Crystal & Space group & Method & Distance to the convex hull [meV/atom] & Cohesive energy per atom [eV per atom] & DOS at E$_{F}$ [per eV per atom] & Bare linear specific-heat coefficient γ$_{b}$ [mJ/(mol K²)] & Volumetric mass density [g/cc] & Formation enthalpy with spin-orbit coupling [eV per atom] \\
\hline
Mg2Rh3Sn & Cmmm & DFT (r2SCAN) & 40 & 4.46 & 0.26 & 3.60 & 8.60 & -0.620 \\